Formula	Functional	Remark	Result
bilayer YOCl	r²SCAN+rVV10	this method failed a lab check: normal stiffness	normal traction–separation stiffness 42.3 GPa/nm
As₂S₃ homobilayer	r²SCAN+rVV10	-	normal traction–separation stiffness 56.5 GPa/nm; shear stiffness K_s 15.7 GPa/nm; interlayer gap between outermost atomic planes 2.135 Å